Computed values

- hexagonal lutetium oxide, evaluated at temperature T = 300 K: r2SCAN cutoff frequency for 50% of the phonon heat transport in 100 nm grains 89 cm^-1, cutoff frequency for 90% of the phonon heat transport in 100 nm grains 405 cm^-1
- AgHf2TeO8 (Cmmm), at 300 K: r2SCAN third-order anharmonic force in classically sampled thermal configurations as a percent of the harmonic force 14, 100 × τ_4ph⁻¹/τ_total⁻¹ for heat-carrying modes 5, percentage contribution of tunneling to thermal conductivity 3
- PtSeS (C2/m), at 300 K: r2SCAN+rVV10 median group speed of heat-carrying modes in the direction of poorest heat conduction 0.92 km s⁻¹, median phonon lifetime (heat-carrying modes, minimum-κ direction) 93 ps
- BaEu(OH)2Cl2 (P3m1): HSE06 calculated lowest direct bandgap 2.61 eV
- ordered Hf₁.₅Zr₁.₅N (R3̄, rhombohedral), 2/2 superlattice: PBEsol formation enthalpy -1.0 eV/atom
- BiS₆SbSc₂ (Cm, monoclinic), constrained to the Sc₂BiSbSe₆ lattice: r2SCAN+rVV10+SOC direction-averaged hole mass m_h (harmonic mean) 0.698 m0
- yttrium oxytungstate (P4₂/mnm, tetragonal), evaluated at temperature T = 300 K: r2SCAN cutoff frequency for 50% of the phonon heat transport in 100 nm grains 80 cm^-1, cutoff frequency for 90% of the phonon heat transport in 100 nm grains 217 cm^-1
- Cr₃Cu₂S₈Sn (R3̄m, rhombohedral): r2SCAN one-dimensional rms displacement of Cu atoms at 298 K 0.096 Å, one-dimensional rms displacement of Cr atoms at 298 K 0.077 Å, one-dimensional rms displacement of Sn atoms at 298 K 0.084 Å, one-dimensional rms displacement of S atoms at 298 K 0.080 Å